DFT results

r²SCAN with HSE06 band edges predicts that substitutional beryllium on the boron site in okayamalite (Ca2SiB2O7) (in the growth that favours it most) (remark: further charges may be stable) has a defect formation energy with EF halfway between the VBM and CBM of -0.59 eV.